Simulation summary

hexagonal La2O3 in P-3m1, Hf on La's site next to interstitial H
functional: hybrid DFT (HSE06)
remark: a level of Hf_La–H_i(-1) may be missing; a level of Hf_La–H_i(-2) may be missing
double acceptor level (−1/−2) above E<sub>v</sub>: 5.15 eV
double acceptor level (−1/−2) below E<sub>c</sub>: 0.16 eV

La<sub>2</sub>Te<sub>4</sub>O<sub>11</sub> in C2/c, #15, at 600 K
functional: DFT (r2SCAN)
percentage ratio of third-order to harmonic forces under classical thermal sampling: 23
four-phonon share of heat-carrying phonon scattering in per cent: 24
coherences' conductivity κ<sub>C</sub> as a percentage of total lattice thermal conductivity: 53

CuPd2Te4 in C2/m
functional: DFT (r2SCAN)
CIE 1976 lightness: 88
redness (a*): -1
b* value: 9
chroma (C*<sub>ab</sub>): 9

Pt<sub>4</sub>Pd<sub>2</sub>V in C2/m, #12
functional: DFT (r2SCAN)
N(E<sub>F</sub>) with SOC: 0.91 per eV per atom

ZnP2S6 in C2/c, at 300 K
functional: DFT (r2SCAN)
wavenumber below which modes carry 50% of the heat in a polycrystal with 100 nm grains: 48 cm⁻¹
wavenumber below which modes carry 90% of the heat in a polycrystal with 100 nm grains: 195 cm⁻¹

BiZnAu<sub>6</sub>Ba<sub>2</sub> in C2/m, #12
functional: DFT (r2SCAN)
mean Bader effective charge Q<sub>B</sub> of Ba: 1.40 e
mean Bader effective charge Q<sub>B</sub> of Au: -0.54 e
mean Bader effective charge Q<sub>B</sub> of Zn: 0.49 e
mean Bader effective charge Q<sub>B</sub> of Bi: -0.04 e

Cr(110) deposited on α-cristobalite-structured SiO<sub>2</sub>(001)
functional: r2SCAN+rVV10
interfacial distance: 1.37 Å

CaBa<sub>3</sub>Ge<sub>2</sub>O<sub>6</sub> in P-3m1, #164, hole carriers
functional: r2SCAN + SOC
thermopower S with 1e+18 carriers/cm³ at 300 K: 511 μV K⁻¹
thermopower S with 1e+19 carriers/cm³ at 300 K: 315 μV K⁻¹
thermopower S with 1e+20 carriers/cm³ at 300 K: 140 μV K⁻¹
thermopower S with 1e+21 carriers/cm³ at 300 K: 41 μV K⁻¹

CuLa<sub>2</sub>P<sub>2</sub>O in C2/m, #12
functional: r2SCAN+rVV10
calculated direct gap E<sub>g</sub>^dir: 0.18 eV

AgRhBa<sub>6</sub> in R-3, #148
functional: DFT (r2SCAN)
average volume per atom: 52 Å3/atom

SrY2Ag3 in P4/mmm
functional: DFT (r2SCAN)
spectral extent of optical hyperbolicity: 0.00 eV
mean interband ε″ (800–2500 nm): 24

Pb6STe5 in C2/m, -1% biaxial strain in the (010) plane
functional: DFT (r2SCAN)
average volume per atom: 33 Å3/atom

C16H10CdN4S4 in C2
functional: DFT (LDA)
remark: doubtful: it includes the strain energy of another functional's geometry
ΔH<sub>f</sub>: 0.0 eV per atom

Ba2Gd(CO3)2F3 in Pbcn, at 300 K
functional: DFT (r2SCAN)
wavenumber below which modes carry 50% of the heat in a polycrystal with 100 nm grains: 45 cm⁻¹
wavenumber below which modes carry 90% of the heat in a polycrystal with 100 nm grains: 105 cm⁻¹

IrNi<sub>4</sub>Co<sub>4</sub> in C2/m, #12
functional: DFT (r2SCAN)
calculated E<sub>g</sub>: 0.0 eV

SrMo2S6 in C2/m
functional: PBEsol+DMFT
long-time d-shell moment in the paramagnet (maximum over sites): 0.021 μB
max. instantaneous d moment: 1.722 μB